First-principles data

Task: estimate the MACE-MPA-0 (machine-learned potential) result for Mg5Se3Te2 (space group R3m).
Answer: B0 44 GPa

Task: estimate the MACE-MPA-0 (machine-learned potential) result for Na2RuZnC6N6 (space group Fm-3m).
Answer: B0 65 GPa

Task: estimate the r2SCAN meta-GGA result for Sr3Ag4Ge2 (space group C2/m).
Answer: B0 47 GPa

Q: What does r2SCAN+rVV10 give for Zr3In (space group Pm-3m)?
A: The B0 is 102 GPa.